Calculated properties

Compound, Space group, experiment, Theory, Result
fcc Ca, Fm-3m, Debye temperature = 230 K (fcc), r²SCAN, highest phonon frequency 170 cm-1; mean phonon frequency 114 cm-1; Debye temperature of the mean phonon frequency 219 K; widest phonon gap 0 cm-1; zero point energy 21.3 meV/atom; isochoric specific heat at 298 K 0.606 J/(g K)
Ba₂SiSe₂S₂, P2₁/m, -, r2SCAN+rVV10, highest phonon frequency 550 cm-1; highest longitudinal phonon frequency at gamma 550 cm-1; mean phonon frequency 176 cm-1; Debye temperature of the mean phonon frequency 338 K; widest phonon gap 99 cm-1; zero point energy 32.8 meV/atom
TlAcI, R-3m, -, r2SCAN+rVV10, highest phonon frequency 128 cm-1; mean phonon frequency 76 cm-1; Debye temperature of the mean phonon frequency 146 K; widest phonon gap 0 cm-1; zero point energy 14.1 meV/atom; isochoric specific heat at 298 K 0.132 J/(g K)
LiInP2O7, P21, -, r²SCAN, highest phonon frequency 1247 cm-1; highest longitudinal phonon frequency at gamma 1247 cm-1; mean phonon frequency 498 cm-1; Debye temperature of the mean phonon frequency 955 K; widest phonon gap 168 cm-1; zero point energy 92.6 meV/atom